Within r²SCAN+rVV10 with HSE06 band edges, an As-for-S substitution in ottemannite Sn2S3 in Pnma, #62 (Wyckoff position 4c at (0.02, 0.25, 0.39), growth conditions giving the defect its lowest formation energy) (remark: further charges may be stable) is found to have a charge-state +1 formation energy (EF at the VB maximum) of 1.46 eV and a charge-state -1 formation energy (EF at the VB maximum) of 1.30 eV.
An As-on-S antisite in CdInAsS in R3m, #160 (in the growth regime where the defect forms most readily) was studied in r²SCAN+rVV10 with HSE06 band edges, where its charge-state +1 formation energy (EF at the VB maximum) equals 1.60 eV, its charge-state 0 formation energy (EF at the VB maximum) equals 0.80 eV and its charge-state -1 formation energy (EF at the VB maximum) equals 0.84 eV.